DFT (r2SCAN) predicts that Sc<sub>3</sub>Co<sub>4</sub>P<sub>4</sub> [Immm, no. 71] has a N(E<sub>F</sub>) of 0.37 per eV per atom. MACE-MPA-0 (machine-learned potential) predicts that NbZrGe<sub>2</sub>As<sub>2</sub> [P4mm, no. 99] (keeping the HfZrGe<sub>2</sub>As<sub>2</sub> lattice) (remark: without LO-TO splitting) has a highest Γ-point phonon frequency of 227 cm⁻¹. DFT (r2SCAN) predicts that CaLa<sub>2</sub>Ni<sub>6</sub> [P6/mmm, no. 191] has a N(E<sub>F</sub>) of 0.37 per eV per atom. hybrid DFT (HSE06) predicts that Cs8SeSTe2 [P2/m] (on the lattice of Rb8SeSTe2) has a CBM effective mass of 0.33 m0. DFT (r2SCAN) gives Co<sub>3</sub>Al<sub>9</sub>Si [P6<sub>3</sub>/mmc, no. 194] an electrical resistivity along the a axis at 300 K of 15 μΩ cm and a resistivity parallel to c at 300 K of 19 μΩ cm. r2SCAN+SOC predicts that the Sc<sub>2</sub>Al<sub>3</sub>Ge<sub>2</sub> (100) surface [C2/m, no. 12] (14.4 Å slab) has a density of states within about 0.2 eV of the Fermi energy of 0.388 states/eV per atom. DFT (r2SCAN) predicts that Sr<sub>2</sub>AgF<sub>8</sub> [Immm, no. 71] has a B/G of 2.11, a longitudinal speed of sound of 4.47 km s⁻¹, a shear wave velocity of 2.41 km s⁻¹, an average sound velocity of 2.69 km s⁻¹, a Θ<sub>D</sub> of 339 K and a minimum phonon thermal conductivity of 0.93 W m-1 K-1. DFT (r2SCAN) gives TaCoNiAl<sub>5</sub> [Pmm2, no. 25] a calculated density of 6.519 g/cm^3, a mean distance to the closest neighbouring atom of 2.564 angstrom, a unit-cell parameter a of 3.599 angstrom, a cell length b of 3.795 angstrom, a lattice parameter c of 8.083 angstrom and a mean bond length between the Co site and its 12 nearest neighbours of 2.642 angstrom. r2SCAN with HSE06 band edges gives a zinc-on-aluminum antisite in CuZn<sub>2</sub>AlS<sub>4</sub> [I-42m, no. 121] (remark: further charges may be stable) an acceptor level (0/−) above E<sub>v</sub> of 0.55 eV and an acceptor level (0/−) below E<sub>c</sub> of 2.54 eV. r2SCAN+rVV10 gives BiGaO<sub>3</sub> [R-3, no. 148] an electron DOS effective mass of 3.7 m0, an effective DOS N<sub>c</sub> (T = 300 K) of 1.8e+20 cm⁻³, an energy offset of the second conduction band from the first of 0.65 eV, a hole effective mass m<sub>h</sub>* of 1.7 m0, a density-of-states mass m<sub>d</sub>* for holes of 6.4 m0 and an effective DOS N<sub>v</sub> (T = 300 K) of 4.1e+20 cm⁻³. DFT-LDA gives MoTeS<sub>4</sub> [P2/m, no. 10] a density of states within about 0.2 eV of the Fermi energy of 0.742 states/eV per atom, a spin polarisation of the electronic states near the Fermi level of -6.57 % and a highest spin magnetic moment among all atomic sites of 0.291 μB. DFT (r2SCAN) gives YBi<sub>2</sub>RuO<sub>8</sub> [Cmmm, no. 65] a bulk elastic modulus of 142 GPa. DFT (r2SCAN) gives Mg<sub>4</sub>Pd<sub>7</sub>Ga<sub>6</sub> [Im-3m, no. 229] an imaginary dielectric function ε<sub>2</sub> (interband only) at 0.5 eV of 107, an imaginary dielectric function ε<sub>2</sub> (interband only) at 0.75 eV of 55, an imaginary dielectric function ε<sub>2</sub> (interband only) at 1 eV of 41, an imaginary dielectric function ε<sub>2</sub> (interband only) at 1.25 eV of 24, an imaginary dielectric function ε<sub>2</sub> (interband only) at 1.5 eV of 26 and an imaginary dielectric function ε<sub>2</sub> (interband only) at 2 eV of 15. r2SCAN+rVV10 gives RbTl<sub>2</sub>SnBr<sub>5</sub> [Cmcm, no. 63] an average volume of rubidium atoms by Bader partitioning of 28.5 Å³, an average volume of thallium atoms by Bader partitioning of 33.4 Å³, an average volume of tin atoms by Bader partitioning of 23.1 Å³ and an average volume of bromine atoms by Bader partitioning of 38.9 Å³. hybrid DFT (HSE06) gives Sr<sub>2</sub>Pd<sub>3</sub>AgBi<sub>4</sub> [P-4m2, no. 115] (remark: doubtful: it includes the strain energy of another functional's geometry) an enthalpy of formation of -0.6 eV per atom. r2SCAN+U gives Ag3NiF6 [P21/c] a m<sub>e</sub>*[010] of 1.0 m0 and an electron effective mass along [100] of 4.4 m0. r2SCAN + SOC predicts that p-type carriers in N<sub>2</sub>H<sub>9</sub>InP<sub>2</sub>O<sub>8</sub> [Fdd2, no. 43] (remark: The holes are so heavy that they may hop rather than move in bands, which the calculation assumes) has a maximum S²σ/τ at 300 K of 8.5 ×10¹⁰ W/(m K² s), a maximum S²σ/τ at 600 K of 8.7 ×10¹⁰ W/(m K² s) and a maximum S²σ/τ at 900 K of 8.5 ×10¹⁰ W/(m K² s). DFT (r2SCAN) predicts that Sc<sub>2</sub>ZrNiAg<sub>2</sub>Al<sub>3</sub> [Amm2, no. 38] has a V/N of 18 Å3/atom. hybrid DFT (HSE06) predicts that a vacancy on the oxygen sublattice in ZrSiO<sub>4</sub> (zirconium orthosilicate) [I4<sub>1</sub>/amd, no. 141] (remark: another spin is within 0.1 eV) has a total spin moment for q = -2 of 0 μB. DFT (r2SCAN) gives Ca<sub>2</sub>Cu<sub>4</sub>GeSb<sub>3</sub> [P-4m2, no. 115] a plasma frequency of 3.43 eV, an RMS Fermi velocity of 5.45 ×10⁵ m/s, a bulk resistivity × electron mean free path of 24.5 ×10⁻¹⁶ Ω m², a minimum plasma frequency of 2.19 eV, a ħω_p (max) of 3.91 eV and a resistivity–mean free path product along the best axis of 19.3 ×10⁻¹⁶ Ω m². DFT (r2SCAN) predicts that a carbon-for-oxygen substitution next to a titanium-for-zirconium substitution in monoclinic zirconium oxide has a binding energy for C<sub>O</sub><sup>2+</sup> + Ti<sub>Zr</sub><sup>0</sup> ⇌ (C<sub>O</sub>-Ti<sub>Zr</sub>)<sup>2+</sup> (> 0 is attractive) of 1.38 eV and a binding energy for C<sub>O</sub><sup>2-</sup> + Ti<sub>Zr</sub><sup>0</sup> ⇌ (C<sub>O</sub>-Ti<sub>Zr</sub>)<sup>2-</sup> (> 0 is attractive) of 0.51 eV. r2SCAN+rVV10 gives Y<sub>4</sub>InTe<sub>2</sub>Se [P2/m, no. 10] a mean Bader charge on yttrium atoms of 1.66 e, a mean Bader charge on indium atoms of -2.04 e, a mean Bader charge on tellurium atoms of -1.49 e and a mean Bader charge on selenium atoms of -1.61 e. DFT (r2SCAN) predicts that Hf<sub>2</sub>InP [R3m, no. 160] has a DOS at E<sub>F</sub> with SOC of 0.42 per eV per atom. DFT (r2SCAN) gives the Ti<sub>6</sub>AlSi (10-11) surface [P-6m2, no. 187] (TiSi-terminated, with TiAl beneath and, on the other side, terminated by 2 Ti, with 2 Ti and TiAl beneath) an average surface formation energy of 2.27 J/m² and an average of the principal surface stresses (mean of both faces, tension positive) of 1.9 N/m. HSE06+D3 gives Bi<sub>2</sub>TeS<sub>2</sub> [R-3m, no. 166] a theoretical VBM–CBM gap of 1.8 eV. DFT (r2SCAN) predicts that La<sub>2</sub>YAl<sub>2</sub> [P4/mbm, no. 127] has an aluminum electric field gradient (V<sub>zz</sub>) of -0.41 ×10²¹ V/m², an EFG asymmetry parameter η at the Al site of 0.60, an unsigned quadrupole coupling constant (QCC) of Al of 1.45 MHz and a highest zero-field quadrupole resonance frequency of the Al nuclei of 0.411 MHz. DFT (r2SCAN) gives wolframite-type ScTaO4 [P2/c] an energy separation between the two highest valence bands of 0.01 eV. DFT (r2SCAN) predicts that Rb<sub>4</sub>YAc<sub>3</sub>O<sub>8</sub> [R-3m, no. 166] has a V/N of 20 Å3/atom. r2SCAN+rVV10 gives LiSrBi [Pnma, no. 62] (for T = 300 K) a κ<sub>ph</sub> ∥ a of 2.7 W m-1 K-1, a b-axis lattice thermal conductivity of 3.3 W m-1 K-1 and a lattice thermal conductivity κ<sub>l</sub> in the c direction of 2.0 W m-1 K-1. rev-vdW-DF2 predicts that Au<sub>3</sub>InSb<sub>2</sub> [I4/mmm, no. 139] has a V/N of 23 Å3/atom. hybrid DFT (HSE06) gives ordered CdTe<sub>0.5</sub>S<sub>0.5</sub> [I-42d, no. 122] a theoretical VBM–CBM gap of 1.6 eV. r2SCAN+rVV10 gives Ni(ClO<sub>4</sub>)<sub>2</sub> (nickel(II) perchlorate) [R-3, no. 148] (for T = 300 K) a constant-volume heat capacity of 2.16 MJ/(m³ K).